According to r2SCAN, tetragonal Au₈CaPd₄ (I4/mmm) has a volume of the conventional unit cell of 472.2 Å³ and a number of atoms in the cell of 26.
At the PBEsol level, wurtzite GaN (P63mc) shows a cell volume of 45.44 Å³ and a number of atoms in the cell of 4.
According to r2SCAN, rhombohedral GaInMgO₄ (R3m) has a unit-cell volume (hexagonal axes, 21 atoms) of 243.8 Å³ and a volume per atom of 11.61 Å³.
At the PBE level, rhombohedral O₃SnTi (R-3) shows a volume of the conventional unit cell (hexagonal axes) of 512.2 Å³, a number of atoms in the cell of 30 and a volume per atom of 17.07 Å³.